* Ti2MoRu4Ag in P4/mmm: PET-MAD-S 1.6 (machine-learned potential) shear modulus (Hill average) 89.49 GPa, Young's modulus (Hill average) 232.8 GPa, elastic constant C11 329.6 GPa, elastic constant C12 149.7 GPa, elastic constant C13 122.3 GPa, elastic constant C33 310.2 GPa
* LaCo3SiB in P6/mmm: r2SCAN meta-GGA plasma frequency 2.21 eV, rms Fermi velocity 2.69 ×10⁵ m/s, resistivity times mean free path 30.8 ×10⁻¹⁶ Ω m², lowest plasma frequency 2.09 eV, highest plasma frequency 2.26 eV, resistivity times mean free path along best axis 29.5 ×10⁻¹⁶ Ω m²